First-principles data

With r²SCAN+rVV10, harmonic, we obtain for IO2 (#14) a ratio of the lowest phonon gap's upper edge to its lower (1 if there is no gap) by r2SCAN of 1.07, a zero-point energy by r2SCAN of 59.3 meV per atom and a vibrational entropy at 298 K by r2SCAN of 2.93 k_B per atom. Calculations on BaCu2S2 (I4/mmm) (element: Cu) with r²SCAN, harmonic yield a ratio of the lowest phonon gap's upper edge to its lower (1 if there is no gap) by r2SCAN of 1.12, a zero-point energy by r2SCAN of 26.4 meV per atom, a vibrational entropy at 298 K by r2SCAN of 195.5 J/(mol K), a harmonic heat capacity at 298 K by r2SCAN of 118.5 J/(mol K), a mean frequency of Cu's vibrations by r2SCAN of 94 cm⁻¹ and a root-mean-square displacement of Cu along one axis at 298 K by r2SCAN of 0.135 Å. Calculations on α-LiGaO2 with r²SCAN, harmonic yield a ratio of the lowest phonon gap's upper edge to its lower (1 if there is no gap) by r2SCAN of 1, a zero-point energy by r2SCAN of 68.9 meV per atom, a vibrational entropy at 298 K by r2SCAN of 64.8 J/(mol K) and a harmonic heat capacity at 298 K by r2SCAN of 75.6 J/(mol K). Calculations on Th(BH4)4 (#121) with r²SCAN+rVV10, harmonic yield a ratio of the lowest phonon gap's upper edge to its lower (1 if there is no gap) by r2SCAN of 1.22, a zero-point energy by r2SCAN of 212.0 meV per atom, a vibrational entropy at 298 K by r2SCAN of 164 J/(mol K) and a harmonic heat capacity at 298 K by r2SCAN of 187 J/(mol K). With r²SCAN, harmonic, we obtain for Rh4SnB2 (#140) (element: Sn) a ratio of the lowest phonon gap's upper edge to its lower (1 if there is no gap) by r2SCAN of 1.39, a zero-point energy by r2SCAN of 48.2 meV per atom, a vibrational entropy at 298 K by r2SCAN of 188.3 J/(mol K), a mean frequency of Sn's vibrations by r2SCAN of 166 cm⁻¹, a mean force constant of Sn by r2SCAN of 223 N/m and a root-mean-square displacement of Sn along one axis at 0 K by r2SCAN of 0.033 Å. Calculations on Zr3Sn (Pm-3m) with r²SCAN, harmonic yield a ratio of the lowest phonon gap's upper edge to its lower (1 if there is no gap) by r2SCAN of 1, a zero-point energy by r2SCAN of 24.0 meV per atom and a vibrational entropy at 298 K by r2SCAN of 155.2 J/(mol K). With r²SCAN, harmonic, we obtain for cubic CaZrF6 a ratio of the lowest phonon gap's upper edge to its lower (1 if there is no gap) by r2SCAN of 1.19, a zero-point energy by r2SCAN of 46.6 meV per atom and a vibrational entropy at 298 K by r2SCAN of 235.2 J/(mol K). Calculations on ordered Mg0.8Hg0.2O (#166) with r²SCAN, harmonic yield a ratio of the lowest phonon gap's upper edge to its lower (1 if there is no gap) by r2SCAN of 1, a zero-point energy by r2SCAN of 67.8 meV per atom and a vibrational entropy at 298 K by r2SCAN of 34.4 J/(mol K). Calculations on LaPt2Si2 (#129) with r²SCAN, harmonic yield a ratio of the lowest phonon gap's upper edge to its lower (1 if there is no gap) by r2SCAN of 1.8, a zero-point energy by r2SCAN of 32.6 meV per atom and a vibrational entropy at 298 K by r2SCAN of 176.0 J/(mol K). Calculations on AlMoO4 (#12) with r²SCAN+D4, harmonic yield a ratio of the lowest phonon gap's upper edge to its lower (1 if there is no gap) by r2SCAN of 1, a zero-point energy by r2SCAN of 83.6 meV per atom, a vibrational entropy at 298 K by r2SCAN of 79.2 J/(mol K) and a harmonic heat capacity at 298 K by r2SCAN of 102.0 J/(mol K). Calculations on HfSi31 (#217) with r²SCAN, harmonic yield a ratio of the lowest phonon gap's upper edge to its lower (1 if there is no gap) by r2SCAN of 1, a zero-point energy by r2SCAN of 59.7 meV per atom and a vibrational entropy at 298 K by r2SCAN of 646 J/(mol K). Calculations on ThCo2B2 (I4/mmm) with r²SCAN, harmonic yield a ratio of the lowest phonon gap's upper edge to its lower (1 if there is no gap) by r2SCAN of 1.32, a zero-point energy by r2SCAN of 61.1 meV per atom and a vibrational entropy at 298 K by r2SCAN of 108.0 J/(mol K).